Simulation summary

- BiScAs2Se4Te2 (Cm, No. 8): HSE06+D3(BJ) (remark: doubtful: it includes the strain energy of another functional's geometry) energy of mixing from ScAs3Se4Te2 and ScBi3Se4Te2 in the Cm structure 0.515 meV/atom